Calculated properties

crystal & symmetry & functional & result \\
\hline
AuAgPt$_8$ & P2/m & DFT-PBEsol & unit cell volume 153.3 Å³; number of formula units Z 1 \\
In$_4$SeS$_4$ & C2/m & PET-MAD-S 1.6 (machine-learned potential) & unit cell volume (Z = 2) 422.5 Å³ \\